- triclinic AgBr4I2 (P1): r2SCAN+rVV10 bandwidth of hyperbolic dispersion 0.81 eV, average interband ε₂ between 800 and 2500 nm 7.8
- monoclinic AuPd2Sc2 (C2/c): r2SCAN bandwidth of hyperbolic dispersion 0.00 eV, average interband ε₂ between 800 and 2500 nm 35
- monoclinic Rh5Sn (C2/m): r2SCAN bandwidth of hyperbolic dispersion 0.00 eV, average interband ε₂ between 800 and 2500 nm 82
- trigonal NbO8SrV2 (P-3m1): r2SCAN+U bandwidth of hyperbolic dispersion 0.14 eV, average interband ε₂ between 800 and 2500 nm 3.9
- orthorhombic AgO6PdPt2 (Cmmm): r2SCAN bandwidth of hyperbolic dispersion 0.00 eV, average interband ε₂ between 800 and 2500 nm 3.4
- tetragonal AuGa8Y2 (P4/mmm): r2SCAN bandwidth of hyperbolic dispersion 0.00 eV, average interband ε₂ between 800 and 2500 nm 55
- monoclinic AsGe2Se3Y6 (C2/m): r2SCAN+rVV10 bandwidth of hyperbolic dispersion 0.00 eV, average interband ε₂ between 800 and 2500 nm 4.2
- Zr6CoPd (I4/mmm): r2SCAN bandwidth of hyperbolic dispersion 0.00 eV, average interband ε₂ between 800 and 2500 nm 52
- LaIr3Ga4 (P4/mmm): r2SCAN bandwidth of hyperbolic dispersion 0.00 eV, average interband ε₂ between 800 and 2500 nm 33
- orthorhombic PPtZr3 (Cmcm): r2SCAN bandwidth of hyperbolic dispersion 0.00 eV, average interband ε₂ between 800 and 2500 nm 40
- Zr5InSb2 (I4/mcm): r2SCAN bandwidth of hyperbolic dispersion 0.00 eV, average interband ε₂ between 800 and 2500 nm 35
- tetragonal BaCaMg2 (P4/mmm): r2SCAN bandwidth of hyperbolic dispersion 0.00 eV, average interband ε₂ between 800 and 2500 nm 25
- rhombohedral In3Rh3Sn (R-3m): r2SCAN bandwidth of hyperbolic dispersion 0.00 eV, average interband ε₂ between 800 and 2500 nm 33
- rhombohedral BLa2Rh6Sn (R-3m): r2SCAN bandwidth of hyperbolic dispersion 0.00 eV, average interband ε₂ between 800 and 2500 nm 46
- rhombohedral GeLaNi2 (R-3m): r2SCAN bandwidth of hyperbolic dispersion 0.00 eV, average interband ε₂ between 800 and 2500 nm 25
- hexagonal C2GaMo4Si (P-6m2): r2SCAN bandwidth of hyperbolic dispersion 0.00 eV, average interband ε₂ between 800 and 2500 nm 33